Compound; Symmetry; Method; Elastic constant C11 [GPa]; Elastic constant C12 [GPa]; Elastic constant C13 [GPa]; Elastic constant C22 [GPa]; Elastic constant C23 [GPa]; Elastic constant C33 [GPa]
orthorhombic ZnCoPdO4; Imma; r²SCAN+U; 234; 105; 139; 302; 146; 227